Computed values

Task: estimate the MS2 result for orthorhombic Cd1 Ge1 In1 Te4 Tl1 in I222 (remark: doubtful: it includes the strain energy of another functional's geometry).
Answer: E<sub>form</sub> -0.18 eV/atom

Q: What does HSE06 give for hexagonal silver fluoride (10-10) in P6<sub>3</sub>/mmc (Ag termination above 2 F, from the bulk band edges)?
A: The surface IP is 7.03 eV.

Q: What does r²SCAN give for tetragonal Ni9 Sc1 Zr2 in P4/mmm?
A: The wavelength of the dip in R(λ) is 480 nm and the reflectivity at the dip wavelength is 59 %.

Task: estimate the r2SCAN+rVV10 result for Sr2PaScAs4 in P2/m.
Answer: electron density-of-states effective mass 0.58 m₀, electron effective density of states (Nc) at 300 K 1.1e+19 per cm³, energy separation to the next conduction band 0.00 eV, m<sub>h</sub>* 0.56 m₀, m*<sub>DOS</sub>,h 1.3 m₀ and N<sub>V</sub> (300 K) 3.7e+19 per cm³

Task: estimate the r²SCAN result for tetragonal Al2 Ir2 Mn2 Ta1 V1 in P-4m2.
Answer: shear modulus of elasticity 141 GPa, E 356 GPa, Poisson coefficient 0.26, density 12.1 g/cm³, bulk modulus B 252 GPa and Ranganathan–Ostoja-Starzewski anisotropy index 0.01

Q: What does LDA give for Mn<sub>Ge</sub> (site 3 of 3) in triclinic Ca1 Ge2 O5 in P-1 (1 out of 8) (remark: doubtful: it includes the strain energy of another functional's geometry)?
A: The substitution energy E<sub>sub</sub> is 1.22 eV.

Q: What does r2SCAN+SOC give for holes in AgInTe2 in I-42d (remark: The undoped crystal's own electrons and holes change the coefficient by 10 μV/K or more up to 10¹⁸ per cm³ at 600 K and up to 10¹⁹ at 900 K, and the second set's often at heavier doping and lower temperature too. Those values, of which some even have their sign reversed, hang on the gap, and on giving electrons and holes the same relaxation time. r2SCAN usually makes a gap too narrow. HSE06 gives these bands a gap of 0.79 eV)?
A: The (S²σ/τ)_max at T = 300 K is 5.1 ×10¹⁰ W/(m K² s), the (S²σ/τ)_max at T = 600 K is 15 ×10¹⁰ W/(m K² s) and the (S²σ/τ)_max at T = 900 K is 29 ×10¹⁰ W/(m K² s).

Q: What does r2SCAN+rVV10 with HSE06 band edges give for R-3m NaHoS2(10-14) on I-42d CuGaSe2(110), fit 2 (remark: 4f levels left out)?
A: The VBO (NaHoS<sub>2</sub> relative to CuGaSe<sub>2</sub>) is -1.74 eV and the CBO (NaHoS<sub>2</sub> relative to CuGaSe<sub>2</sub>) is 0.00970 eV.

Q: What does r2SCAN+rVV10 give for trigonal Hg1 O8 Tc2 in P-3m1?
A: The basal-plane hole effective mass is 2.4 m₀ and the hole effective mass along [001] is 6.4 m₀.

Q: What does r²SCAN give for Ca3Pd3Al in Cmcm?
A: The average QTAIM atomic volume of Ca is 14.9 Å3, the average QTAIM atomic volume of Pd is 32.1 Å3 and the average QTAIM atomic volume of Al is 15.5 Å3.

Task: estimate the PBEsol result for orthorhombic vanadium pentoxide in Fdd2.
Answer: lowest zone-center optical phonon frequency (negative if imaginary) 24.83 cm⁻¹, average electronic part of the relative permittivity 3.205 and directionally averaged long-wavelength refractive index 1.790
In the lab, V2O5 (Pmmn) shows an electronic permittivity of 4 and a refractive index of 2.42.

Task: estimate the r2SCAN with HSE06 band edges result for S<sub>O</sub> in triclinic silver dimolybdate (Wyckoff 2i, x = 0.14, y = 0.75, z = 0.84, at equilibrium with the decomposition phases) (remark: further charges may be stable).
Answer: defect formation energy of the +4 charge state for E<sub>F</sub> at the valence band edge 3.38 eV, defect formation energy of the +3 charge state for E<sub>F</sub> at the valence band edge 3.62 eV, defect formation energy of the +2 charge state for E<sub>F</sub> at the valence band edge 3.98 eV, defect formation energy of the +1 charge state for E<sub>F</sub> at the valence band edge 4.65 eV and defect formation energy of the 0 charge state for E<sub>F</sub> at the valence band edge 5.50 eV